{"compound": "rhombohedral hafnium zirconium titanium oxide (Hf₂Zr₂TiO₁₀)", "space_group": "R3m, No. 160", "method": "DFT-PBEsol", "conventional cell volume (hexagonal axes) [Å³]": 467.3, "number of atoms in the cell": 45}
{"compound": "triclinic Cd₃Hg₂S₄Se₂Zn", "space_group": "P1, No. 1", "method": "DFT-PBEsol", "volume of the unit cell (12 atoms) [Å³]": 299.5}
{"compound": "rhombohedral potassium cerium dysprosium sulfide (K₄CeDy₃S₈)", "space_group": "R3̄m, No. 166", "method": "r2SCAN+rVV10", "volume of the conventional unit cell (hexagonal axes) [Å³]": 1248, "number of formula units Z": 3}
{"compound": "tetragonal Co-Au compound CoAu", "space_group": "P4/mmm, No. 123", "method": "DFT-PBEsol", "volume of the unit cell [Å³]": 27.63, "number of atoms in the cell": 2}
{"compound": "AlB2-type yttrium diboride", "method": "DFT-r2SCAN", "unit-cell volume (Z = 1) [Å³]": 36.43}
{"compound": "monoclinic CuN₄O₁₀", "space_group": "P2₁/m, No. 11", "method": "r2SCAN+rVV10", "volume of the conventional unit cell (Z = 2) [Å³]": 344.7}
{"compound": "hexagonal Ge₃Si₃Y₁₀", "space_group": "P6̄2m, No. 189", "method": "DFT-r2SCAN", "volume of the unit cell [Å³]": 399.5, "number of atoms in the cell": 16}
{"compound": "tetragonal Na-Ga compound NaGa₄", "space_group": "I4/mmm, No. 139", "method": "DFT-r2SCAN", "unit-cell volume [Å³]": 195.7, "number of formula units Z": 2}
{"compound": "cubic La-Ni-Ag compound LaNi₄Ag", "space_group": "F4̄3m, No. 216", "method": "DFT-r2SCAN", "unit-cell volume [Å³]": 353.2, "number of atoms in the cell": 24}
{"compound": "orthorhombic dilithium metasilicate", "space_group": "Cmc2₁, No. 36", "method": "rigid-ion Morse (force field)", "volume of the unit cell [Å³]": 240.4, "number of formula units Z": 4}
{"compound": "monoclinic lithium barium calcium telluride (Li₄BaCaTe₄)", "space_group": "P2/m, No. 10", "method": "HSEsol", "unit cell volume [Å³]": 282.1, "number of formula units Z": 1}
{"compound": "rhombohedral indium gallium aluminum antimonide (In₂Ga₂Al₃Sb₇)", "space_group": "R3m, No. 160", "method": "DFT-r2SCAN", "cell volume V (hexagonal axes) [Å³]": 1299, "number of atoms in the cell": 42}
{"compound": "tetragonal Mg-Ag-In compound Mg₂AgIn", "space_group": "P4/mmm, No. 123", "method": "DFT-r2SCAN", "unit-cell volume (4 atoms) [Å³]": 81.32, "volume per atom [Å³]": 20.33}
{"compound": "hexagonal cesium nickel oxide (CsNiO₂)", "space_group": "P6/mmm, No. 191", "method": "r2SCAN+U", "volume of the unit cell (24 atoms) [Å³]": 474.7}
{"compound": "cubic Ni-Cu-Sn compound Ni₂CuSn", "space_group": "F4̄3m, No. 216", "method": "DFT (LDA)", "unit-cell volume [Å³]": 198.7, "number of formula units Z": 4, "volume per atom [Å³]": 12.42}
{"compound": "rhombohedral CdHgSeTe", "space_group": "R3m, No. 160", "method": "Stillinger-Weber (force field)", "unit cell volume (hexagonal axes) [Å³]": 368.0, "number of formula units Z": 3, "volume per atom [Å³]": 30.67}
{"compound": "TlI-type stannous sulfide", "method": "optB86b-vdW", "cell volume [Å³]": 191.7, "number of formula units Z": 4}
{"compound": "monoclinic tetrabromostannane", "space_group": "P2₁/c, No. 14", "method": "r2SCAN+D3(BJ)", "volume of the unit cell (Z = 4) [Å³]": 726.8}
{"compound": "TiIrGe", "space_group": "P-6m2", "method": "DFT-PBEsol", "unit cell volume (Z = 1) [Å³]": 44.21}
{"compound": "TiRu2Zn", "space_group": "Fm-3m", "method": "DFT-PBEsol", "volume of the conventional unit cell [Å³]": 218.1, "number of atoms in the cell": 16, "volume per atom [Å³]": 13.63}
{"compound": "triclinic As₁₂BeCd₇P₄Si₇Sn", "space_group": "P1, No. 1", "method": "B3LYP", "unit-cell volume (Z = 1) [Å³]": 770.2, "volume per atom [Å³]": 24.07}
{"compound": "monoclinic Cd₄S₃Te₃Zn₂", "space_group": "Cm, No. 8", "method": "Stillinger-Weber (force field)", "unit cell volume (Z = 2) [Å³]": 649.2}
{"compound": "tetragonal gadolinium nickel boride (GdNi₄B₄)", "space_group": "P4₂/n, No. 86", "method": "DFT-r2SCAN", "unit-cell volume (Z = 2) [Å³]": 188.1, "volume per atom [Å³]": 10.45}
{"compound": "tetragonal Cs-Na-Ta-Bi compound CsNaTa₂₆Bi₄", "space_group": "P4mm, No. 99", "method": "r2SCAN+rVV10", "cell volume [Å³]": 655.7, "number of formula units Z": 1}
{"compound": "GaCl3", "space_group": "C2/m", "method": "MS2", "unit cell volume [Å³]": 519.5, "number of atoms in the cell": 16, "volume per atom [Å³]": 32.47}
{"compound": "orthorhombic NbRb₃Se₃Te", "space_group": "Cmc2₁, No. 36", "method": "PET-OMAD-S+D3(BJ) (machine-learned potential)", "unit cell volume (Z = 4) [Å³]": 1081}
{"compound": "monoclinic MnSb₂Se₅", "space_group": "P2₁/m, No. 11", "method": "r2SCAN+rVV10", "volume of the unit cell [Å³]": 824.6, "number of atoms in the cell": 32, "volume per atom [Å³]": 25.77}
{"compound": "Co18Au20Ge3", "space_group": "P-3", "method": "DFT-r2SCAN", "volume of the conventional unit cell (Z = 1) [Å³]": 597.0}
{"compound": "orthorhombic Ca-Mg-Sn compound CaMgSn", "space_group": "Pnma, No. 62", "method": "DFT-r2SCAN", "volume of the conventional unit cell (12 atoms) [Å³]": 323.2}
{"compound": "orthorhombic cesium calcium hafnium fluoride (CsCaHfF₇)", "space_group": "Imma, No. 74", "method": "DFT-r2SCAN", "conventional cell volume [Å³]": 698.0, "number of formula units Z": 4}
{"compound": "A15 V3Ir", "space_group": "Pm-3n", "method": "DFT (LDA)", "cell volume V [Å³]": 103.6, "number of formula units Z": 2}
{"compound": "orthorhombic lithium strontium silver antimonide (LiSr₂AgSb₂)", "space_group": "Pmmn, No. 59", "method": "DFT-r2SCAN", "volume of the conventional unit cell [Å³]": 340.1, "number of atoms in the cell": 12}